AM05 gives SrAl2Te4 (P4/nbm) a volume of the unit cell of 456.6 Å³ and a number of formula units Z of 2.
DFT (PBEsol) gives KLiBi$_2$O$_6$ (R3) a volume of the conventional unit cell (hexagonal axes) of 410.7 Å³, a number of formula units Z of 3 and a volume per atom of 13.69 Å³.
DFT (r2SCAN) gives PdTlSi (P213) a volume of the unit cell of 253.8 Å³, a number of formula units Z of 4 and a volume per atom of 21.15 Å³.
PET-OMAD-S (machine-learned potential) predicts that Th2S3-type Ti$_2$O$_3$ (Pnma) has a volume of the unit cell of 176.9 Å³, a number of formula units Z of 4 and a volume per atom of 8.845 Å³.